When ThCr2Si2-type SrCo2Si2 (space group I4/mmm) is calculated with PBEsol+DMFT, the largest persistent d-electron local moment in the paramagnet is 0.108 Bohr magnetons, the max. instantaneous d moment is 1.353 Bohr magnetons and the mass enhancement m*/m is 1.209.
When Ba<sub>3</sub>Co(CN)<sub>3</sub> (space group P6<sub>3</sub>/m) is calculated with DFT-r2SCAN, the average phonon frequency of the Ba atoms is 89 cm^-1, the average phonon frequency of the Co atoms is 273 cm^-1, the average phonon frequency of the C atoms is 716 cm^-1 and the average phonon frequency of the N atoms is 487 cm^-1.
When Ra<sub>2</sub>CoB<sub>6</sub>O<sub>12</sub> (space group R-3) is calculated with r2SCAN+U shifted to the HSE06 gap, the optical absorption edge at 1 μm⁻¹ (direct transitions only) is 6.15 eV, the computed energy difference ΔE (absorption onset minus band gap) is 1.14 eV, the optical absorption edge at 10 μm⁻¹ (direct transitions only) is 7.51 eV, the direct-transition absorption coefficient α(589 nm) is 0.00 per μm and the photovoltaic efficiency limit of a 0.5 μm film from direct optical transitions is 0.0 %.
We ran r2SCAN+rVV10 on Ba<sub>2</sub>PdAgSb<sub>2</sub> (space group P-6m2) and found that its plasma frequency is 3.08 eV, its RMS Fermi velocity is 6.65 ×10⁵ m/s, its ρ<sub>0λ</sub> product is 35.1 ×10⁻¹⁶ Ω m², its minimum plasma frequency is 0.22 eV, its ω<sub>p</sub>,max is 3.77 eV and its best-axis ρλ is 23.4 ×10⁻¹⁶ Ω m².
We ran DFT-r2SCAN on ZrCu<sub>8</sub>In<sub>3</sub> (space group P3m1) and found that its mean atoms-in-molecules (AIM) charge on Zr is 1.54 e, its mean atoms-in-molecules (AIM) charge on Cu is -0.29 e and its mean atoms-in-molecules (AIM) charge on In is 0.27 e.
We ran DFT-PBEsol on AgCu<sub>2</sub>GaTe<sub>4</sub> (space group I-42m) and found that its V/N is 26.8 Å³/atom.
We ran DFT-r2SCAN on AuSi (space group C2/m) and found that its 5d-projected local density of states at the Fermi level per eV per gold atom is 0.018 and its 3p-projected local density of states at the Fermi level per eV per silicon atom is 0.085.
We ran r2SCAN+rVV10 on Sr<sub>2</sub>CuSi (space group R3m) and found that its principal component of the electric field gradient at the copper site is 8.27 ×10²¹ V/m², its (V<sub>xx</sub> − V<sub>yy</sub>)/V<sub>zz</sub> at the Cu site is 0.00, its abs(C<sub>Q</sub>) for Cu is 44.0 MHz, its highest Cu NQR frequency is 22.0 MHz, its principal component of the electric field gradient at the silicon site is -0.16 ×10²¹ V/m² and its (V<sub>xx</sub> − V<sub>yy</sub>)/V<sub>zz</sub> at the Si site is 0.00.
When Pd<sub>4</sub>Zn (space group Fdd2) is calculated with DFT-r2SCAN, the L* is 83, the CIE a* is 0.00, the CIELAB b* is 3 and the C*<sub>ab</sub> is 3.
We ran r2SCAN+U on AgFeGe<sub>2</sub>O<sub>6</sub> (space group C2/c) and found that its n(Ge 4p) per atom summed over filled states is 1.0, its normalized first moment of the occupied Ge 4p projected density of states about the VBM is -5.10 eV, its n(O 2p) per atom summed over filled states is 5.1 and its normalized first moment of the occupied O 2p projected density of states about the VBM is -3.41 eV.
We ran DFT-PBEsol on LaZrPO<sub>6</sub> (space group P312) and found that its lowest zone-center optical phonon frequency (negative if imaginary) is 65.14 cm^-1, its orientationally averaged electronic relative permittivity ε<sub>r</sub>,∞ is 4.229, its directionally averaged long-wavelength refractive index is 2.057 and its birefringence Δn (n<sub>e</sub> − n<sub>o</sub>) is -0.123.
We ran DFT-r2SCAN on Ni<sub>5</sub>Rh<sub>2</sub>Zn (space group Fmmm) and found that its mean atoms-in-molecules (AIM) charge on Ni is 0.04 e, its mean atoms-in-molecules (AIM) charge on Rh is -0.28 e and its mean atoms-in-molecules (AIM) charge on Zn is 0.35 e.
When BaSrCuZn (space group R3m) is calculated with r2SCAN+rVV10, the convex hull distance ΔE<sub>hull</sub> is 20 meV per atom, the atomization energy per atom is 2.60 eV atom⁻¹ and the volumetric mass density is 4.26 g cm⁻³.
When amorphous Al<sub>0.55</sub>Hf<sub>0.45</sub>O<sub>1.255</sub>N<sub>0.314</sub> is calculated with DFT-r2SCAN (remark: a learned potential made the glass), the total dielectric constant (electronic + ionic) is 14.366.
We ran r2SCAN with spin–orbit coupling on Ag<sub>2</sub>HgGeTe<sub>2</sub>S<sub>2</sub> (space group C2) (remark: The undoped crystal's own electrons and holes change the coefficient by 10 μV/K or more up to 10¹⁹ per cm³ at 600 K and up to 10²⁰ at 900 K, and the second set's often at heavier doping and lower temperature too. Those values, of which some even have their sign reversed, hang on the gap, and on giving electrons and holes the same relaxation time. r2SCAN usually makes a gap too narrow. HSE06 gives these bands a gap of 0.75 eV) and found that its intrinsic thermopower along the third most conductive direction at 300 K is -450 μV/K, its intrinsic thermopower along the third most conductive direction at 600 K is -224 μV/K and its intrinsic thermopower along the third most conductive direction at 900 K is -177 μV/K.
When ZrRuSi (space group P-62m) (+3% uniaxial strain along [11-20]) is calculated with DFT-r2SCAN, the refractive index n (λ = 193 nm) is 1.883 and the absorption index k at 193 nm is 1.825.
We ran r2SCAN+rVV10 on Sb<sub>4</sub>O<sub>5</sub>Cl<sub>2</sub> (space group P2<sub>1</sub>/c) and found that its 46 component of the elastic stiffness tensor in Voigt notation is -1.0 GPa.
We ran DFT-r2SCAN on ordered CoGa<sub>0.75</sub>Al<sub>0.25</sub> (space group P4/mmm) and found that its average phonon frequency of the Co atoms is 206 cm^-1, its average phonon frequency of the Ga atoms is 195 cm^-1 and its average phonon frequency of the Al atoms is 323 cm^-1.
When the HgCd<sub>2</sub>O<sub>3</sub>(10-14) surface (space group R-3m) is calculated with DFT-r2SCAN, the E<sub>vac</sub> − E<sub>VBM</sub> is 5.17 eV.
When the (311) surface of fluorite-type PtSn2 (space group Fm-3m) (3.9 Å film) is calculated with DFT-HSE06 (remark: doubtful: it includes the strain energy of another functional's geometry), the specific surface energy is 0.93 J/m².
When Ba<sub>2</sub>PdZn<sub>3</sub>Ga<sub>4</sub> (space group P-4m2) is calculated with DFT-r2SCAN, the ε<sub>2</sub>^inter(0.5 eV) is 68, the ε<sub>2</sub>^inter(0.75 eV) is 38, the ε<sub>2</sub>^inter(1 eV) is 28, the ε<sub>2</sub>^inter(1.25 eV) is 31, the ε<sub>2</sub>^inter(1.5 eV) is 27 and the ε<sub>2</sub>^inter(2 eV) is 15.
We ran DFT-r2SCAN on TiMnGa2 (space group P4/mmm) and found that its volume-normalised absorption cross-section of a small spherical particle in water over 400–700 nm is 15 μm²/μm³ and its volume-normalised absorption cross-section of a small spherical particle in water over 700–1350 nm is 6.5 μm²/μm³.
When BaSc<sub>3</sub>(BO<sub>3</sub>)<sub>4</sub> (space group R32) is calculated with DFT-r2SCAN, the average phonon frequency of the Ba atoms is 103 cm^-1, the average phonon frequency of the Sc atoms is 236 cm^-1, the average phonon frequency of the B atoms is 852 cm^-1 and the average phonon frequency of the O atoms is 462 cm^-1.
We ran r2SCAN and r2SCAN+rVV10 on BaGeSe<sub>2</sub> (space group Pmc2<sub>1</sub>) (remark: signs depend on the cell's orientation) and found that its 51 component of the linear electro-optic tensor r is 5.27 pm/V, its 13 component of the linear electro-optic tensor r is 2.69 pm/V, its 33 component of the linear electro-optic tensor r is 1.12 pm/V, its 42 component of the linear electro-optic tensor r is 0.90 pm/V and its 23 component of the linear electro-optic tensor r is 0.32 pm/V.